First-principles data

BaAl2Se4 (Cccm) was studied in r2SCAN and r2SCAN+rVV10, where its high-frequency relative permittivity equals 4.78, its ionic dielectric constant equals 3.26, its n equals 2.19, its optical birefringence equals 0.121, its R (below E_g) equals 0.139 and its electronic polarizability volume equals 26.6 Å³ per formula unit.

PtP2O6 (Pmna) was studied in DFT (r2SCAN), where its high-frequency relative permittivity equals 3.01, its ionic dielectric constant equals 1.62, its n equals 1.74, its optical birefringence equals 0.187, its R (below E_g) equals 0.072 and its electronic polarizability volume equals 11.7 Å³ per formula unit.

Within hybrid DFT (HSE06), SrIrF6 (R-3) is found to have a high-frequency relative permittivity of 2.26, a n of 1.50, an optical birefringence of 0.021, a R (below E_g) of 0.040 and an electronic polarizability volume of 8.99 Å³ per formula unit.

Within r2SCAN and r2SCAN+rVV10, InSiTe3 (P-31m) is found to have a high-frequency relative permittivity of 11.0, an ionic dielectric constant of 6.20, a n of 3.32, an optical birefringence of 0.605, a R (below E_g) of 0.288 and an electronic polarizability volume of 28.7 Å³ per formula unit.

Within hybrid DFT (HSE06), cubic perovskite RbHgF3 (Pm-3m) is found to have a high-frequency relative permittivity of 2.52, a n of 1.59, an optical birefringence of 0.000, a R (below E_g) of 0.051 and an electronic polarizability volume of 7.49 Å³ per formula unit.

Within hybrid DFT (HSE06), BaLa2Sc2O7 (P42/mnm) is found to have a high-frequency relative permittivity of 4.15, a n of 2.04, an optical birefringence of 0.006, a R (below E_g) of 0.116 and an electronic polarizability volume of 21.4 Å³ per formula unit.

Within DFT (r2SCAN), Bi12SnO20 (I23) is found to have a high-frequency relative permittivity of 5.72, an ionic dielectric constant of 33.7, a n of 2.39, an optical birefringence of 0.000, a R (below E_g) of 0.168 and an electronic polarizability volume of 78.8 Å³ per formula unit.

BaAuSeF (Cmme) was studied in DFT (r2SCAN), where its high-frequency relative permittivity equals 5.29, its ionic dielectric constant equals 5.70, its n equals 2.30, its optical birefringence equals 0.419, its R (below E_g) equals 0.155 and its electronic polarizability volume equals 13.3 Å³ per formula unit.